Simulation summary

monoclinic Li3PSSe3 (Cm) / HSE / unit-cell volume: 353.4 Å³ / number of atoms in the cell: 16 / volume per atom: 22.09 Å³
orthorhombic Zr2Pb (Pnma) / r²SCAN / volume of the conventional unit cell (Z = 4): 276.7 Å³
orthorhombic Tl3CoCl5 (P222_1) / r²SCAN+U+rVV10 / unit cell volume (Z = 2): 479.5 Å³ / volume per atom: 26.64 Å³
Cs2BeCl4 (Pnma) / r²SCAN+rVV10 / unit cell volume (28 atoms): 836.1 Å³
rocksalt titanium carbide / GGA-PBEsol / volume of the conventional unit cell: 79.21 Å³ / number of formula units Z: 4
cubic AuAg2Cd (Fm-3m) / MACE-MPA-0 (machine-learned potential) / cell volume: 299.3 Å³ / number of atoms in the cell: 16 / volume per atom: 18.70 Å³
monoclinic Y2HoCs3Se6 (C2/m) / PET-OMat-S+D3(BJ) (machine-learned potential) / cell volume: 758.4 Å³ / number of atoms in the cell: 24 / volume per atom: 31.60 Å³
monoclinic CuAg3Cd2Ge2S4Se4 (C2) / GGA-PBEsol / cell volume V: 740.7 Å³ / number of atoms in the cell: 32
monoclinic La4PdPtI2 (P2/m) / r²SCAN+rVV10 / cell volume V: 261.0 Å³ / number of atoms in the cell: 8 / volume per atom: 32.63 Å³
monoclinic Na3La3S3Te2Se (Cm) / HSE / conventional cell volume: 695.3 Å³ / number of atoms in the cell: 24
zinc-blende AlP (F-43m) / PET-OMat-S (machine-learned potential) / unit cell volume (Z = 4): 167.1 Å³ / volume per atom: 20.89 Å³
tetragonal Mn2RuRh9 (P4/mmm) / r²SCAN / volume of the unit cell (Z = 1): 164.5 Å³